Computed values

According to MEAM (force field), fcc Ca [#225] has a cell volume V (4 atoms) of 173.8 Å³.
According to r2SCAN+rVV10, CsIn4AlTe8 [C2/m] has a cell volume V of 945.3 Å³, a number of atoms in the cell of 28 and a volume per atom of 33.76 Å³.